| Compound | Space group | Case | Functional | Remark | Surface energy [J/m2] | measured |
|---|---|---|---|---|---|---|
| Mo₆W(101) slab | I4/mmm | 9.3 Å thick film | HSE | doubtful: it includes the strain energy of another functional's geometry | 3.7 | - |
| ordered Mg₀.₅Cd₀.₅SnAs₂(001) slab | I4̄ | - | r2SCAN+rVV10 | - | 0.8 | - |
| Al₂MgO₄(110) slab | P2/c | - | r²SCAN | - | 1.6 | Al2MgO4 (spinel, Fd-3m): mean surface energy 1.8 J/m² (surface enthalpy, average over faces, derived indirectly, oxide melt solution calorimetry) |
| CuTaO3 | C2/m | (111) surface | r2SCAN+U | - | 0.8 | - |
| zinc-blende MnTe(111) slab | - | - | r2SCAN+rVV10 | may be polar | 0.6 | - |
| Be₂OsRe₃Zr₃(100) slab | P4₃22 | - | r²SCAN | - | 2.5 | - |
| ordered TiFe₂Sn₀.₅Si₀.₅(103) slab | P4/mmm | - | r²SCAN | - | 2.2 | - |
| TlBiTe2 | R-3m | (0001) surface | r2SCAN+rVV10 | - | 0.3 | - |
| Ag₂CoCu₂(001) slab | I4/mmm | 9.0 Å thick film | GGA-PBEsol | - | 1.1 | - |
| BaF₄La₂S₂(101) slab | I4/mmm | - | r²SCAN | - | 0.6 | - |
| CdCu₂In₂Se₅(111) slab | C222₁ | - | r²SCAN | - | 0.5 | - |
| AlCa₃DyO₁₂Ti₃(101) slab | Pc | - | r²SCAN | - | 1.4 | - |
| ZnSnSbBi | R3m | (11-20) surface, 4.5 Å film | r²SCAN | - | 0.4 | - |
| Ca3PbTi4O12 | R-3 | (0001) surface | r²SCAN | - | 0.0 | - |
| zinc-blende MnSe | F-43m | (110) surface, ending in MnSe over MnSe | r²SCAN | - | 0.5 | - |
| Mn₃SiTiZr(112̄0) slab | P6₃mc | - | r²SCAN | - | 2.0 | - |